Q: What does r2SCAN+rVV10 give for KGa2Cl7 in Pna21?
A: The rms displacement along one axis at 0 K (K) is 0.079 Å, the rms displacement along one axis at 0 K (Ga) is 0.052 Å and the rms displacement along one axis at 0 K (Cl) is 0.070 Å.

Q: What does r2SCAN+U+rVV10 give for MoNa2Br6 in No. 148?
A: The rms displacement along one axis at 0 K (Na) is 0.079 Å, the rms displacement along one axis at 0 K (Mo) is 0.042 Å and the rms displacement along one axis at 0 K (Br) is 0.053 Å.

Task: estimate the r2SCAN+rVV10 result for Cs2Hg3Se4 in Ibam.
Answer: rms displacement along one axis at 0 K (Cs) 0.052 Å, rms displacement along one axis at 0 K (Hg) 0.046 Å and rms displacement along one axis at 0 K (Se) 0.051 Å

Q: What does r²SCAN give for PbSb2O6-type CaSb2O6?
A: The rms displacement along one axis at 0 K (Ca) is 0.048 Å, the rms displacement along one axis at 0 K (Sb) is 0.030 Å and the rms displacement along one axis at 0 K (O) is 0.054 Å.

Q: What does r2SCAN+U give for FeMg6O8 in No. 225?
A: The rms displacement along one axis at 0 K (Mg) is 0.048 Å, the rms displacement along one axis at 0 K (Fe) is 0.033 Å and the rms displacement along one axis at 0 K (O) is 0.050 Å.

Q: What does r²SCAN give for CaCu5-type Ni5Y?
A: The rms displacement along one axis at 0 K (Y) is 0.040 Å and the rms displacement along one axis at 0 K (Ni) is 0.041 Å.

Q: What does r²SCAN give for ZrCu2Te2S in No. 12?
A: The rms displacement along one axis at 0 K (Cu) is 0.050 Å, the rms displacement along one axis at 0 K (Zr) is 0.039 Å, the rms displacement along one axis at 0 K (Te) is 0.038 Å and the rms displacement along one axis at 0 K (S) is 0.051 Å.

Q: What does r2SCAN+rVV10 give for C2H10Li2N2O8S2 in C2/c?
A: The rms displacement along one axis at 0 K (Li) is 0.082 Å, the rms displacement along one axis at 0 K (C) is 0.070 Å, the rms displacement along one axis at 0 K (O) is 0.067 Å, the rms displacement along one axis at 0 K (N) is 0.067 Å, the rms displacement along one axis at 0 K (H) is 0.136 Å and the rms displacement along one axis at 0 K (S) is 0.046 Å.